Computed values

When orthorhombic K2HgCl4·H2O in Pbam is calculated with r2SCAN, the absolute value of the nuclear quadrupole coupling constant of hydrogen is 0.260 MHz and the max. NQR freq. (H) is 0.202 MHz.
When the (10-10) face of hexagonal aluminium phosphate (AlPO4) in P6222 (outermost layer a half layer of AlP, subsurface 2 O) is calculated with r2SCAN, the E_surf is 1.68 J m⁻².
We ran r2SCAN on MnAl2Se3S in P1 and found that its electron density-of-states effective mass is 2.4 mₑ, its CB effective density of states at 300 K is 9.3e+19 cm⁻³, its gap to the next-higher conduction band in the same spin channel is 0.01 eV, its effective hole mass is 2.7 mₑ, its mh* (DOS) is 5.4 mₑ and its Nv at 300 K is 3.2e+20 cm⁻³.
When monoclinic tin monoselenide (SnSe) in P21/m is calculated with HSE06, the calculated band gap Eg is 0.71 eV. Measurements on SnSe (phase not stated) find a band gap of 0.9 eV (indirect, bulk).
We ran r²SCAN+U on triclinic Sr2CoCmO6 in P-1 and found that its total magnetic moment is 0.00 μB per formula unit.
When hexagonal IrNi2Co9 in P-62m is calculated with MACE-MPA-0 (machine-learned potential), the transverse sound velocity vt of the polycrystalline aggregate is 3.066 km/s and the Debye temperature from elastic constants is 455.2 K.
When CsAgPbF6 in P312 is calculated with r²SCAN + SOC, the r2SCAN band gap with spin-orbit coupling is 1.58 eV.
When the 121Sb Mössbauer spectrum of triclinic AuK2SbCl6 in P1 is calculated with r²SCAN+rVV10, the isomeric shift of Sb referred to InSb is -9.55 mm/s, the Sb Mössbauer quadrupole coupling constant e²qQ is -2.04 mm/s, the principal component of the electric field gradient at the antimony site is 4.64 ×10²¹ V/m² and the (Vxx − Vyy)/Vzz at the Sb site is 0.83.
We ran r2SCAN on monoclinic In3ZnAg6 in P21/m and found that its silver 4d occupation number per atom is 9.8, its occupied Ag 4d band center relative to the Fermi level is -5.19 eV, its zinc 3d occupation number per atom is 10, its occupied Zn 3d band center relative to the Fermi level is -7.75 eV, its indium 5s occupation number per atom is 1.3 and its occupied In 5s band center relative to the Fermi level is -5.80 eV.
When La2CoScO6 in Fm-3m is calculated with r²SCAN+U, the max. NQR freq. (O) is 0.553 MHz.
We ran r2SCAN on monoclinic Li5SbO5 in C2/m and found that its modulus of rigidity is 71.8 GPa, its elastic modulus is 175 GPa, its Poisson's coefficient ν is 0.22, its volumetric mass density is 3.69 g/cm3, its bulk modulus is 102 GPa and its elastic anisotropy (universal index) is 0.42.
We ran r²SCAN shifted to the HSE06 gap on trigonal AlLaTeO6 in P-31c and found that its n∞ is 1.83, its high-frequency dielectric constant ε∞ is 3.37, its n at 589 nm is 1.86, its double refraction at long wavelengths is 0.007, its birefringence Δn at 589 nm is 0.008 and its Abbe no. is 50.
When cubic Ta2Ag2O7 in Fd-3m is calculated with r2SCAN, the DOS(EF) is 0.31 per eV per atom.
We ran r²SCAN+rVV10 on amorphous Si63Al16B14Zr7 oxide (remark: a learned potential made the glass) and found that its high-frequency dielectric constant is 2.28 and its total static dielectric constant is 4.46.
When orthorhombic K2SiAs2 in Ibam (at 300 K) is calculated with r²SCAN+rVV10, the lattice thermal conductivity κL of an individual 100 nm crystallite along the a axis is 0.94 W/m·K, the b-axis κph within one 100 nm crystallite is 0.75 W/m·K and the lattice thermal conductivity along the c axis within a single 100 nm grain is 2.4 W/m·K.
When orthorhombic mercury(II) iodide nitrate (Hg(NO3)I) in Pnma is calculated with r²SCAN+rVV10, the average Hg Bader charge is 0.76 e, the average N Bader charge is 0.87 e, the average I Bader charge is 0.02 e and the average O Bader charge is -0.55 e.
We ran r2SCAN on orthorhombic InNb3C in Cmcm and found that its average DOS within approximately ±0.2 eV of the Fermi level is 0.505 states/eV per atom.
We ran HSE06 + SOC on holes in SnGeTe2 in R-3m and found that its Seebeck coefficient at 300 K and a carrier concentration of 1e+18 cm⁻³ is 261 μV K⁻¹, its Seebeck coefficient at 300 K and a carrier concentration of 1e+19 cm⁻³ is 149 μV K⁻¹, its Seebeck coefficient at 300 K and a carrier concentration of 1e+20 cm⁻³ is 87 μV K⁻¹ and its Seebeck coefficient at 300 K and a carrier concentration of 1e+21 cm⁻³ is 37 μV K⁻¹.
We ran r2SCAN on tetragonal Ni4Si in I4/m and found that its bulk modulus B0 is 238 GPa.
When tetragonal RhCoMn2Ti2Si2 in P-4m2 is calculated with r2SCAN, the titanium 3d occupation number per atom is 2.9, the mean energy of the filled titanium 3d states measured from the valence band edge is -2.66 eV, the manganese 3d occupation number per atom is 6.2, the mean energy of the filled manganese 3d states measured from the valence band edge is -1.43 eV, the cobalt 3d occupation number per atom is 8.0 and the mean energy of the filled cobalt 3d states measured from the valence band edge is -2.47 eV.
We ran r²SCAN+rVV10 on orthorhombic AuLaSrTe3 in Pnma and found that its enthalpy of formation is -1.46 eV per atom.
We ran r²SCAN+rVV10 on orthorhombic GeClI in Pnma and found that its minimum optical phonon frequency ω_min at the Γ point (imaginary modes negative) is 28.93 cm⁻¹.
When SrLaSbTe in R3m is calculated with r²SCAN+rVV10, the modulus of rigidity is 26.9 GPa, the elastic modulus is 67.1 GPa, the Poisson's coefficient ν is 0.25, the volumetric mass density is 5.46 g/cm3, the bulk modulus is 43.9 GPa and the elastic anisotropy (universal index) is 0.99.
When the (01-12) face of rhombohedral ReNbBiO6 in R3 is calculated with r2SCAN (remark: perhaps lowered by a distortion), the E_surf is 1.01 J m⁻².